Calculated properties

We ran HSE06 on tetragonal Mg2MnSbN in P4/mmm, tetragonal and found that its calculated band gap E_g is 0.9 eV.

When monoclinic AgBiTi2O6 in Cm, monoclinic is calculated with r2SCAN, the atomic volume is 12 Å^3/atom.

We ran r2SCAN+rVV10 on hexagonal K3Sb and found that its magnetic moment is 0.0 μB per atom.

We ran HSE06@PBE on BN in F-43m (+2% biaxial strain in the (001) plane, other dimensions held) and found that its calculated band gap E_g is 5.5 eV. Measurements on unstrained BN (zincblende, F-43m) find a band gap of 6.4 eV (300 K, indirect).

We ran phonons alone in r2SCAN, at 300 K on Ca2YAs2 in R-3m and found that its electron λ_mfp (300 K, r2SCAN) is 12.2 nm.

When rhombohedral Zr2CN in R-3m, rhombohedral is calculated with PBE, the calculated band gap E_g is 0.0 eV.

We ran BLYP on rhombohedral In5P4As in R3m, rhombohedral and found that its calculated band gap E_g is 0.2 eV.

We ran r2SCAN+D3(BJ) on an ultrathin sheet of hexagonal Hg3AsSe3SI in P63mc, hexagonal (2 layers thick) and found that its cleavage energy is 0.4 J/m2.

When trigonal Ca2C6Te in P-3m1, trigonal (wavelength: 633, thickness: 10) is calculated with PBE, from the optical spectrum, the Drude plasma frequency is 4.17 eV.

When trigonal Lu2ScGa9 in P-3m1, trigonal is calculated with PBEsol (remark: doubtful), the density of states within about 0.4 eV of the Fermi energy is 0.401 states/eV per atom.

We ran PBE+D3(BJ) on an ultrathin sheet of trigonal TiPtSe2Te2 in P3m1, trigonal (2 layers thick) and found that its cleavage energy is 0.6 J/m2.

When Sm3Ga5HfO14 in P1 is calculated with r2SCAN, the enthalpy of formation is -2.8 eV atom⁻¹.

We ran r2SCAN+D4 on monoclinic NH4H2PCl2 in C2/m, monoclinic and found that its theoretical density is 1.52 g/cm³ and its ΔE vs. competing phases is 47 meV/atom.

We ran r2SCAN on tetragonal RbCuFeF7 in P4mm, tetragonal and found that its highest magnetic moment on any atom is 3.88 μB, its μ_0M_s is 0.00 T and its energy gain of the FM state over the most stable alternative spin configuration is -213 meV per magnetic atom.

When monoclinic In2Sn17 in C2, monoclinic is calculated with r2SCAN, the atomic volume is 37 Å^3/atom.

When rhombohedral RhSi3P3 in R3m, rhombohedral is calculated with r2SCAN, the theoretical density is 3.91 g/cm³, the ΔE vs. competing phases is 101 meV/atom and the cohesive energy of the solid is 4.62 eV atom⁻¹.